First-principles data

compound, symmetry, case, functional, remark, result
Cu2CoAlO4, "P2/m, No. 10", -, DFT-r2SCAN, -, net spin moment 0.00 μ_B/atom
NbSnS2Se2, "P2/m, No. 10", "sheet, layer count 2", DFT (LDA), "doubtful: the cells may differ in a second way, such as a distortion that only some of them made, so their differences needn't come from the stated change", energy of cleavage 0.32 J/m2